First-principles data

r²SCAN predicts that Sc3Zn4Ga4 (space group Immm) has an unscreened Drude plasma energy of 4.61 eV, an unscreened plasma energy (minimum over polarisation directions) of 3.92 eV, a lowest plasmon energy ħω_pl of 14.41 eV, an absorptance averaged over the solar spectrum in the opaque limit of 42 %, a visible light transmittance of a 10 nm film of 23 % and a width of the hyperbolic region of 0.00 eV.
r²SCAN gives AlBa5Zn4 (space group P4/mmm, tetragonal) an unscreened Drude plasma energy of 4.10 eV, an unscreened plasma energy (minimum over polarisation directions) of 3.60 eV, a lowest plasmon energy ħω_pl of 3.56 eV, a width of the transparent region above the plasmon frequency of 0.00 eV, a plasmonic quality factor −ε_1/ε_2 at 633 nm of 0.32 and an absorptance averaged over the solar spectrum in the opaque limit of 36 %.
r²SCAN predicts that ZnTi5N6 (space group C2/m) has an unscreened Drude plasma energy of 4.87 eV, an unscreened plasma energy (minimum over polarisation directions) of 3.84 eV, a lowest plasmon energy ħω_pl of 2.14 eV, a width of the transparent region above the plasmon frequency of 0.00 eV, a plasmonic quality factor −ε_1/ε_2 at 633 nm of 0.81 and an absorptance averaged over the solar spectrum in the opaque limit of 43 %.
r²SCAN predicts that Mg8Rh (space group I4/mmm, tetragonal) has an unscreened Drude plasma energy of 5.23 eV, a lowest plasmon energy ħω_pl of 11.53 eV, a plasmonic quality factor −ε_1/ε_2 at 633 nm of 0.74, an absorptance averaged over the solar spectrum in the opaque limit of 26 %, a visible light transmittance of a 10 nm film of 17 % and a width of the hyperbolic region of 0.00 eV.
r²SCAN gives Al5CuRh6 (space group Cmmm, orthorhombic) an unscreened Drude plasma energy of 4.36 eV, an unscreened plasma energy (minimum over polarisation directions) of 4.09 eV, a lowest plasmon energy ħω_pl of 19.89 eV, an absorptance averaged over the solar spectrum in the opaque limit of 45 %, a visible light transmittance of a 10 nm film of 26 % and a width of the hyperbolic region of 0.00 eV.
r²SCAN gives B2MoTa (space group Amm2, orthorhombic) an unscreened Drude plasma energy of 6.00 eV, an unscreened plasma energy (minimum over polarisation directions) of 5.23 eV, an absorptance averaged over the solar spectrum in the opaque limit of 40 %, a visible light transmittance of a 10 nm film of 26 %, a width of the hyperbolic region of 0.00 eV and a mean interband ε″ (800–2500 nm) of 31.
r²SCAN gives In5Mg8Ni (space group I-4, tetragonal) an unscreened Drude plasma energy of 4.04 eV, an unscreened plasma energy (minimum over polarisation directions) of 3.68 eV, a lowest plasmon energy ħω_pl of 11.27 eV, a plasmonic quality factor −ε_1/ε_2 at 633 nm of 1.3, an absorptance averaged over the solar spectrum in the opaque limit of 18 % and a visible light transmittance of a 10 nm film of 17 %.
r²SCAN predicts that Ba3In4Sn2 (space group C2/m, monoclinic) has an unscreened Drude plasma energy of 2.03 eV, an unscreened plasma energy (minimum over polarisation directions) of 1.69 eV, a lowest plasmon energy ħω_pl of 10.12 eV, an absorptance averaged over the solar spectrum in the opaque limit of 53 %, a visible light transmittance of a 10 nm film of 27 % and a width of the hyperbolic region of 0.00 eV.